Task: estimate the r²SCAN result for Ba₂RhH₅ (#107).
Answer: mean Bader effective charge QB of Ba 1.40 e, mean Bader effective charge QB of Rh -0.39 e and mean Bader effective charge QB of H -0.48 e

Task: estimate the r²SCAN result for PuRu₂ (#227).
Answer: mean Bader effective charge QB of Pu 1.18 e and mean Bader effective charge QB of Ru -0.59 e

Task: estimate the r²SCAN result for Bi₃RhO₇ (#20).
Answer: mean Bader effective charge QB of Bi 2.06 e, mean Bader effective charge QB of Rh 1.63 e and mean Bader effective charge QB of O -1.12 e

Task: estimate the r²SCAN result for Mg₄PdCu₃ (#123).
Answer: mean Bader effective charge QB of Mg 1.56 e, mean Bader effective charge QB of Pd -2.01 e and mean Bader effective charge QB of Cu -1.41 e

Task: estimate the r²SCAN+rVV10 result for NaZn₂GaBr₆ (#15).
Answer: mean Bader effective charge QB of Na 0.88 e, mean Bader effective charge QB of Zn 1.04 e, mean Bader effective charge QB of Ga 0.68 e and mean Bader effective charge QB of Br -0.61 e

Q: What does r²SCAN give for Au₂ZrGa (#225)?
A: The mean Bader effective charge QB of Au is -1.06 e, the mean Bader effective charge QB of Zr is 1.79 e and the mean Bader effective charge QB of Ga is 0.34 e.

Task: estimate the r²SCAN result for KHg₆ (#62).
Answer: mean Bader effective charge QB of K 0.81 e and mean Bader effective charge QB of Hg -0.13 e

Q: What does r²SCAN give for La₆CoIn₂N (#2)?
A: The mean Bader effective charge QB of La is 1.18 e, the mean Bader effective charge QB of Co is -1.56 e, the mean Bader effective charge QB of In is -1.87 e and the mean Bader effective charge QB of N is -1.80 e.

Q: What does r²SCAN+rVV10 give for RbTlIn2Br4 (P2/m)?
A: The mean Bader effective charge QB of Rb is 0.83 e, the mean Bader effective charge QB of Tl is 0.66 e, the mean Bader effective charge QB of In is 0.72 e and the mean Bader effective charge QB of Br is -0.73 e.

Q: What does r²SCAN give for VMoIr₂ (#123)?
A: The mean Bader effective charge QB of V is 1.19 e, the mean Bader effective charge QB of Mo is 0.78 e and the mean Bader effective charge QB of Ir is -0.99 e.

Q: What does r²SCAN give for TiMoCrMn (#216)?
A: The mean Bader effective charge QB of Ti is 1.20 e, the mean Bader effective charge QB of Mo is -0.41 e, the mean Bader effective charge QB of Cr is -0.15 e and the mean Bader effective charge QB of Mn is -0.64 e.

Task: estimate the r²SCAN result for ZrTi₂Au (#131).
Answer: mean Bader effective charge QB of Zr 0.82 e, mean Bader effective charge QB of Ti 0.81 e and mean Bader effective charge QB of Au -2.45 e

Q: What does r²SCAN give for SrBi₃Ru₄O₁₄ (#5)?
A: The mean Bader effective charge QB of Sr is 1.63 e, the mean Bader effective charge QB of Bi is 2.00 e, the mean Bader effective charge QB of Ru is 1.93 e and the mean Bader effective charge QB of O is -1.10 e.

Q: What does r²SCAN give for Pr₂NCl₃ (#72)?
A: The mean Bader effective charge QB of Pr is 2.05 e, the mean Bader effective charge QB of N is -1.71 e and the mean Bader effective charge QB of Cl is -0.79 e.

Q: What does r²SCAN+rVV10 give for Ba₁₂Pt₅P (#12)?
A: The mean Bader effective charge QB of Ba is 0.88 e, the mean Bader effective charge QB of Pt is -1.73 e and the mean Bader effective charge QB of P is -1.87 e.

Q: What does r²SCAN give for ScRhGe (#46)?
A: The mean Bader effective charge QB of Sc is 1.60 e, the mean Bader effective charge QB of Rh is -0.87 e and the mean Bader effective charge QB of Ge is -0.72 e.

Q: What does r²SCAN+rVV10 give for C₂₂H₁₄Br₂F₄N₆O₂Zn (#5)?
A: The mean Bader effective charge QB of F is -0.69 e.

Task: estimate the r²SCAN result for NbH (Cccm).
Answer: mean Bader effective charge QB of Nb 0.73 e and mean Bader effective charge QB of H -0.73 e

Q: What does r²SCAN give for Mg3Ta2Al18 (Fd-3m)?
A: The mean Bader effective charge QB of Mg is 1.51 e, the mean Bader effective charge QB of Ta is -2.85 e and the mean Bader effective charge QB of Al is 0.07 e.

Task: estimate the r²SCAN result for Co₂Al₉ (#14).
Answer: mean Bader effective charge QB of Co -5.07 e and mean Bader effective charge QB of Al 1.13 e

Task: estimate the r²SCAN result for MgCdO₂ (#59).
Answer: mean Bader effective charge QB of Mg 1.75 e, mean Bader effective charge QB of Cd 1.23 e and mean Bader effective charge QB of O -1.49 e

Q: What does r²SCAN+rVV10 give for Ba₂InPbP (#11)?
A: The mean Bader effective charge QB of Ba is 1.31 e, the mean Bader effective charge QB of In is 0.01 e, the mean Bader effective charge QB of Pb is -1.07 e and the mean Bader effective charge QB of P is -1.56 e.

Q: What does r²SCAN+rVV10 give for C19H18O (Cc)?
A: The mean Bader effective charge QB of C is 0.01 e, the mean Bader effective charge QB of H is 0.05 e and the mean Bader effective charge QB of O is -1.20 e.

Task: estimate the r²SCAN result for Y3Rh2Sn (P4/mmm).
Answer: mean Bader effective charge QB of Y 1.57 e, mean Bader effective charge QB of Rh -1.74 e and mean Bader effective charge QB of Sn -1.23 e